First-principles data

According to r²SCAN+rVV10, rhombohedral (CO2)5(BCl3) (space group R3) has a unit cell volume (hexagonal axes) of 1026 Å³ and a number of atoms in the cell of 57.

According to PET-OMAD-S (machine-learned potential), marcasite RuP2 has a unit cell volume (Z = 2) of 85.71 Å³ and a volume per atom of 14.29 Å³.

According to r²SCAN, tetragonal Zr-Co-Al compound ZrCoAl5 (space group P4/mmm) has a unit cell volume of 111.6 Å³, a number of atoms in the cell of 7 and a volume per atom of 15.94 Å³.

At the GGA-PBE level, rhombohedral ordered Zn0.5Cd0.5GeO3 (space group R3) shows a unit cell volume (hexagonal axes, 30 atoms) of 333.2 Å³.

According to SCAN, hexagonal molybdenum phosphide MoP (space group P-6m2) has a unit cell volume (Z = 1) of 28.61 Å³.

At the PET-OMat-S (machine-learned potential) level, trigonal Cd2SnSe2Te (space group P3m1) shows a unit cell volume of 160.4 Å³, a number of formula units Z of 1 and a volume per atom of 26.74 Å³.

According to vdW-DF-C09, tetragonal Ti-Pt-Al compound TiPt2Al5 (space group I4/mmm) has a unit cell volume (16 atoms) of 243.6 Å³ and a volume per atom of 15.23 Å³.

At the rev-vdW-DF2 level, orthorhombic thallium lutetium mercury selenide TlLuHgSe3 (space group Cmcm) shows a unit cell volume (Z = 4) of 653.3 Å³ and a volume per atom of 27.22 Å³.

According to rev-vdW-DF2, trigonal titanium rhenium sulfide TiReS4 (space group P-3m1) has a unit cell volume (12 atoms) of 221.4 Å³.

According to MACE-MPA-0+D3(BJ) (machine-learned potential), the cadmium telluride CdTe has a unit cell volume (Z = 4) of 280.8 Å³.

At the PET-OMat-S (machine-learned potential) level, tetragonal Sm2O2Te (space group I4/mmm) shows a unit cell volume of 206.3 Å³ and a number of formula units Z of 2.

At the r²SCAN+rVV10 level, LiAg2VS4 (space group I-4) shows a unit cell volume of 337.0 Å³ and a number of atoms in the cell of 16.

At the MACE-MPA-0 (machine-learned potential) level, rhombohedral scandium titanium nitride Sc3Ti5N8 (space group R-3m) shows a unit cell volume (hexagonal axes, Z = 3) of 491.7 Å³.

At the HSE06 level, rhombohedral molybdenum gallium carbide Mo2GaC (space group R3m) shows a unit cell volume (hexagonal axes) of 156.0 Å³ and a number of atoms in the cell of 12.

According to r²SCAN, Ga15Si2N15 (space group R3m) has a unit cell volume (hexagonal axes, Z = 3) of 1134 Å³ and a volume per atom of 11.81 Å³.

According to r²SCAN, orthorhombic barium niobium oxide BaNb2O6 (space group Pmma) has a unit cell volume (Z = 2) of 254.0 Å³.